r2SCAN run on MgPdSi (P21/c), (100) surface, ending in Pd over MgSi finished: displacement of surface palladium atoms away from the middle of the slab = -0.33 Å
r2SCAN run on dolomite CaMg(CO3)2 (R-3), (0001) surface, ending in half a plane of Mg over CO3 finished: displacement of surface magnesium atoms away from the middle of the slab = -0.26 Å
r2SCAN run on YbB6(100) (#221), terminated by a half layer of Yb over B finished: displacement of surface ytterbium atoms away from the middle of the slab = -0.50 Å
r2SCAN run on MoRu3 (Pmmn), (010) surface, ending in half a plane of Ru over MoRu finished: displacement of surface ruthenium atoms away from the middle of the slab = -0.13 Å
r2SCAN+rVV10 run on BaZnCl4(010) (#60), terminated by 2 Cl over Zn finished: displacement of surface chlorine atoms away from the middle of the slab = 0.03 Å
r2SCAN run on AgMoO2(PO4) (#14), (010) surface plane, terminated by Ag over O and AgO finished: displacement of surface silver atoms away from the middle of the slab = -0.84 Å
r2SCAN run on K2PaF7(10-1) (#15), terminated by F over K finished: displacement of surface fluorine atoms away from the middle of the slab = -0.10 Å
r2SCAN run on KPrF4 (Pnma), (100) surface, ending in half a plane of F over 2 F and F finished: displacement of surface fluorine atoms away from the middle of the slab = -0.17 Å
r2SCAN run on NdOs2Si2(001) (#139), terminated by a half layer of Nd over Si finished: displacement of surface neodymium atoms away from the middle of the slab = -0.35 Å